First-principles data

Task: estimate the r²SCAN result for MgNiIr (P4322).
Answer: net magnetic moment 0.00 μB per atom